Crystal & Space group & Case & lab value & Theory & Remark & Bulk resistivity at room temperature [μΩ-cm] \\
\hline
AlGaNAs & P3m1, No. 156 & at p = 6 GPa & - & r2SCAN & - & 42.9 \\
C1b SnAuMn & - & - & - & PBEsol & - & 11.0 \\
InCuDy & P-62m, No. 189 & - & - & r2SCAN & - & 27.3 \\
3R-calcium digermanide & - & - & - & r2SCAN & - & 52.0 \\
Mo2Hf & Fd-3m, No. 227 & - & - & r2SCAN & - & 12.0 \\
AgTaSc & P4/nmm, No. 129 & - & - & PBEsol & - & 24.9 \\
Tl2Pd3S2 & R-3m, No. 166 & - & - & r2SCAN & - & 67.0 \\
platinum monoboride (PtB) & P4/nmm, No. 129 & - & - & r2SCAN & doubtful & 16.4 \\
ω-hafnium & - & - & Hf (hcp, P63/mmc): resistivity 35.1 μΩ cm (298 K) & r2SCAN & - & 36.0 \\
ZnCuCa4 & P4/mmm, No. 123 & - & - & r2SCAN & - & 19.6 \\
Ru2TiWC4 & Pmm2, No. 25 & - & - & PBEsol & - & 22.1 \\
Cu4Ru & I4/mmm, No. 139 & - & - & r2SCAN & - & 13.7 \\
ordered Hf0.5Ti0.5C & Pmmn, No. 59 & using the HfZrC2 cell parameters & - & r2SCAN & - & 36.0 \\
AuCu3-type Pb3La & - & - & - & PBEsol + SOC & - & 42.0 \\
IrW & I41/amd, No. 141 & - & - & PBEsol & - & 18.4 \\
Au4Pt2Ba & I4/mmm, No. 139 & - & - & PBEsol & - & 20.9 \\